Calculated properties

r2SCAN+rVV10 run on C19H14F3OP (P-1) finished: mean atomic volume = 10 A^3/atom
r2SCANh run on Sn₅Sr₄GeO₁₆ (Cm, #8) finished: mean atomic volume = 15 A^3/atom
r2SCAN run on IrIn₂O₆ (Pnnm, #58) finished: mean atomic volume = 13 A^3/atom
PBEsol run on InGaPSb (Pmm2) finished: mean atomic volume = 27 A^3/atom
r2SCAN run on Zn₆Hf₆O (Fd-3m, #227) finished: mean atomic volume = 16 A^3/atom
r2SCAN+rVV10 run on Fr2HgSe2 (Pbam) finished: mean atomic volume = 42 A^3/atom
PET-OMAD-S (machine-learned potential) run on MoZr₄ (I4/m, #87) finished: mean atomic volume = 21 A^3/atom
r2SCAN run on W₂PuNaO₈ (I-4, #82) finished: mean atomic volume = 13 A^3/atom
r2SCAN+rVV10 run on PaPb₂Rb₂S₆ (C2/m, #12) finished: mean atomic volume = 31 A^3/atom
HSE06+D3 run on TiLu₂O₅ (Cmcm, #63) finished: mean atomic volume = 14 A^3/atom
HSE06 run on ZrSi₂O₆ (C2/c, #15) finished: mean atomic volume = 13 A^3/atom
PET-MAD-S 1.6 (machine-learned potential) run on Al₃TaTi₂ (Cmmm, #65), -1.2% uniaxial strain along [100] finished: mean atomic volume = 16 A^3/atom
PBEsol run on RhLuNaSb (P-43m, #215) finished: mean atomic volume = 20 A^3/atom
r2SCAN run on VGaBa₂N₄ (Cmc2₁, #36) finished: mean atomic volume = 17 A^3/atom
TM run on hexagonal delafossite CuYO₂, +0.5% biaxial strain in the (0001) plane finished: mean atomic volume = 15 A^3/atom
PET-OMat-S (machine-learned potential) run on Sc₃Na₂RbSe₆ (Cm, #8) finished: mean atomic volume = 26 A^3/atom
r2SCAN run on Sn₄InSr₂ (P2₁/m, #11) finished: mean atomic volume = 31 A^3/atom
r2SCAN run on ZrCoPdIn (F-43m) finished: mean atomic volume = 17 A^3/atom
PBEsol run on GaPbAg₂La₄ (R-3m, #166) finished: mean atomic volume = 27 A^3/atom
PBEsol run on RuCoNiAl3 (P4mm), +1% biaxial strain in the (110) plane finished: mean atomic volume = 12 A^3/atom
r2SCAN+rVV10 run on Cd₂CuCs₃Cl₉ (P-3m1, #164) finished: mean atomic volume = 27 A^3/atom
r2SCAN+U+rVV10 run on Mn₂CoBiO₆ (Pc, #7) finished: mean atomic volume = 11 A^3/atom
PET-OMat-S (machine-learned potential) run on TaNb3Ni8Cu4 (Fmm2) finished: mean atomic volume = 13 A^3/atom
PET-OMAD-S (machine-learned potential) run on Ga4As3Bi (P-43m) finished: mean atomic volume = 25 A^3/atom